DFT results

With HSE06, we obtain for BiCs4InTe3Zn (No. 28) a calculated E_g (direct) of 1.67 eV, a calculated band gap including spin-orbit coupling of 1.42 eV, a calculated density of 4.67 g cm⁻³ and a formation energy ΔE_cp relative to the most competing phases of 15 meV/atom. Calculations on Cs2I4Nd2O6SeTe (No. 1) with HSE06 (remark: 4f levels left out) yield a calculated E_g (direct) of 4.21 eV and a calculated band gap including spin-orbit coupling of 3.87 eV. Calculations on CaFe2O4 (calcium ferrite) (No. 166) with HSE06 yield a calculated E_g (direct) of 3.22 eV. In experiments on CaFe2O4 (Pnma), the band gap is 1.9 eV (p-type). Calculations on grossular garnet Al2Ca3O12Si3 with PBE0 yield a calculated E_g (direct) of 7.82 eV.